DFT results

Q: What does r2SCAN give for Sc₄Ru₂ZnSn (space group R3̄m, rhombohedral)?
A: The worst-axis ρ0λ is 18.0 ×10⁻¹⁶ Ω m².

Task: estimate the SevenNet-0 (machine-learned potential) result for a Nb-on-Al substitution in B2 RuAl (substituted fraction x = 1/16).
Answer: substitution energy -0.01 eV